{"formula": "trigonal hafnium niobium carbide (Hf2NbC3)", "sg": "#164", "xc": "the bands' velocities (r2SCAN, with PBEsol's spin-orbit correction)", "Drude plasma frequency calculated with r2SCAN [eV]": 4.78}
{"formula": "Hf4AlC2", "sg": "Cmcm", "xc": "DFT-r2SCAN", "Drude plasma frequency calculated with r2SCAN [eV]": 3.61, "electrical resistivity of a square nanowire 8 nm wide at 300 K (r2SCAN) [micro-ohm cm]": 27.9, "electrical resistivity due to phonon scattering at 77 K, calculated with Ziman's formula and the r2SCAN functional [micro-ohm cm]": 4.55, "Drude relaxation time at 300 K (r2SCAN) [fs]": 11.4, "phonon-limited (1/ρ)(dρ/dT) at T = 300 K from r2SCAN [% per K]": 0.407, "resistivity ratio of the least conductive to the most conductive direction at the r2SCAN level": 2.35}
{"formula": "Zr3TiN4", "sg": "R-3m", "xc": "DFT-r2SCAN", "Drude plasma frequency calculated with r2SCAN [eV]": 7.03, "electrical resistivity of a square nanowire 8 nm wide at 300 K (r2SCAN) [micro-ohm cm]": 31.5, "electrical resistivity due to phonon scattering at 77 K, calculated with Ziman's formula and the r2SCAN functional [micro-ohm cm]": 2.03, "Drude relaxation time at 300 K (r2SCAN) [fs]": 4.7, "phonon-limited (1/ρ)(dρ/dT) at T = 300 K from r2SCAN [% per K]": 0.420, "resistivity ratio of the least conductive to the most conductive direction at the r2SCAN level": 1.05}
{"formula": "tetragonal Y5BSe4", "sg": "#87", "xc": "DFT-r2SCAN", "Drude plasma frequency calculated with r2SCAN [eV]": 3.84, "electrical resistivity of a square nanowire 8 nm wide at 300 K (r2SCAN) [micro-ohm cm]": 40.5, "electrical resistivity due to phonon scattering at 77 K, calculated with Ziman's formula and the r2SCAN functional [micro-ohm cm]": 4.60, "Drude relaxation time at 300 K (r2SCAN) [fs]": 11.1, "phonon-limited (1/ρ)(dρ/dT) at T = 300 K from r2SCAN [% per K]": 0.372, "resistivity ratio of the least conductive to the most conductive direction at the r2SCAN level": 1.26}